Simulation summary

Formula	Theory	Remark	Result
NdMg2 (111) [Fd-3m] on a Ta (111) [Im-3m] substrate	r2SCAN+rVV10	-	work of separation 2.89 J/m²; shortest distance across 2.85 Å; contact potential -0.65 eV
TaS2 (0001) [P63/mmc] on a Ta (110) [Im-3m] substrate	r2SCAN+rVV10	-	work of separation 2.93 J/m²; shortest distance across 2.44 Å; contact potential 1.12 eV
BaNiF6 (11-20) [R-3m] on a MgF2 (100) [P42/mnm] substrate	r2SCAN+rVV10	-	work of separation 0.39 J/m²; shortest distance across 2.19 Å; interface dipole -0.77 eV
PdGa (110) [P213] on an YB6 (110) [Pm-3m] substrate	r2SCAN+rVV10	-	work of separation 2.59 J/m²; shortest distance across 2.25 Å; contact potential 0.99 eV
Co2MnSi (211) [Fm-3m] on an Y2SiO5 (11-1) [C2/c] substrate	r2SCAN+rVV10	this method failed a lab check: work of separation	work of separation 1.41 J/m²
Cu3Al (100) [Pmmn] on a TiS3 (001) [P21/m] substrate	r2SCAN+rVV10	this method failed a lab check: work of separation	work of separation 0.79 J/m²
NbN (100) [Fm-3m] on a Re (10-10) [P63/mmc] substrate	r2SCAN+rVV10	-	work of separation 3.46 J/m²; shortest distance across 2.06 Å; contact potential -1.82 eV
W (110) [Im-3m] on an InP (110) [F-43m] substrate	r2SCAN+rVV10	this method failed a lab check: work of separation	work of separation 2.71 J/m²
film of TiAl (101) on Ca-ended CaZrO3 (010)	r2SCAN+rVV10	this method failed a lab check: a work of adhesion's change between two substrates	work of separation 1.37 J/m²; work of adhesion (at most twice the metal's surface energy) 1.37 J/m²; contact angle 109 degrees
film of Ag (111) on V-ended SrVO3 (001)	r2SCAN+rVV10	-	work of separation 0.93 J/m²; work of adhesion (at most twice the metal's surface energy) 0.93 J/m²; contact angle 104 degrees; spacing 2.50 Å
Bi2TeO6 (010) [Cmce] on a ZrS3 (001) [P21/m] substrate	r2SCAN+rVV10	-	work of separation 0.30 J/m²; shortest distance across 2.96 Å; interface dipole 0.59 eV
Ti6Ge5 (010) [Ibam] on a CoSi (110) [P213] substrate	r2SCAN+rVV10	-	work of separation 2.85 J/m²; shortest distance across 2.24 Å; contact potential -1.12 eV
Sn (101) [I41/amd] on a CrB (010) [Cmcm] substrate, lattice match 3	r2SCAN+rVV10	-	work of separation 3.07 J/m²; shortest distance across 2.59 Å; contact potential 0.201 eV
Ibam Ba2ZnBi2(010) on I-42d CuGaSe2(101)	r2SCAN+rVV10	-	work of separation 0.672 J/m²; shortest distance across 2.86 Å; interface dipole -1.89 eV
KCl (100) [Fm-3m] on a CsPbF3 (100) [Pm-3m] substrate	r2SCAN+rVV10	-	work of separation 0.291 J/m²; shortest distance across 2.65 Å; interface dipole 0.947 eV
Sr2Nb5O9 (001) [P4/mmm] on a MoN (10-10) [P63mc] substrate	r2SCAN+rVV10	-	work of separation 2.25 J/m²; shortest distance across 2.02 Å; contact potential -1.79 eV
AlN (10-10) [P63mc] on a CdP2 (100) [Pna21] substrate, lattice match 2	r2SCAN+rVV10	-	work of separation 1.35 J/m²; shortest distance across 2.23 Å; interface dipole -0.137 eV
BiAlO3 (11-20) [R3c] on a Ge2ON2 (110) [Cmc21] substrate	r2SCAN+rVV10	-	work of separation 1.73 J/m²; shortest distance across 1.75 Å; interface dipole -0.796 eV
CdSnAs2 (110) [I-42d] on a CdSe (110) [F-43m] substrate	r2SCAN+rVV10	-	work of separation 1.07 J/m²; shortest distance across 2.58 Å; interface dipole -0.22 eV
film of Cr (110) on TiO2-ended BaTiO3 (001)	r2SCAN+rVV10	this method failed a lab check: a work of adhesion's change between two substrates	work of separation 2.21 J/m²; work of adhesion (at most twice the metal's surface energy) 2.21 J/m²; contact angle 107 degrees
CaMoO4 (101) [I41/a] on a BiVO4 (11-1) [C2/c] substrate, lattice match 2	r2SCAN+rVV10	-	work of separation 1.48 J/m²; shortest distance across 2.42 Å; interface dipole -0.690 eV
AlP (111)B [F-43m] on a Cu2MgSiSe4 (010) [Pmn21] substrate, lattice match 2	r2SCAN+rVV10	-	work of separation 0.927 J/m²; shortest distance across 2.25 Å; interface dipole -0.00279 eV
AlAs (110) [F-43m] on a Bi2MgO6 (110) [P42/mnm] substrate	r2SCAN+rVV10	-	work of separation 5.26 J/m²; shortest distance across 1.70 Å; interface dipole -1.59 eV
Pm-3m LuPd(110) on F-43m CdS(110)	r2SCAN+rVV10	this method failed a lab check: work of separation	work of separation 1.74 J/m²